{"compound": "CuInSe2(110) on a BeTe(110) substrate", "method": "r2SCAN+rVV10 with dielectric-dependent hybrid r2SCAN band edges", "remark": "this method missed its lab check", "electron barrier from BeTe into CuInSe2 [eV]": -1.91}
{"compound": "CdGeAs2(101) on an AgAlSe2(101) substrate, coincidence cell 2", "method": "r2SCAN+rVV10", "remark": "this method missed its lab check", "electron barrier from AgAlSe2 into CdGeAs2 [eV]": -1.22}
{"compound": "SrO(100) on a rhombohedral GeTe(11-20) substrate", "method": "r2SCAN+rVV10 with HSE06 band edges", "electron barrier from GeTe into SrO [eV]": 3.45}
{"compound": "Ba2ZnO3(010) on a rhombohedral GeTe(11-20) substrate", "method": "r2SCAN+rVV10 with HSE06 band edges", "electron barrier from GeTe into Ba2ZnO3 [eV]": 3.55}
{"compound": "AlP(110) on a Ge(110) substrate", "method": "DFT-HSE06", "remark": "this method missed its lab check", "electron barrier from Ge into AlP [eV]": -0.30}
{"compound": "F-43m GaP(110) on I-42d CuGaS2(110)", "method": "r2SCAN+rVV10 with HSE06 band edges", "remark": "this method missed its lab check", "electron barrier from CuGaS2 into GaP [eV]": 0.30}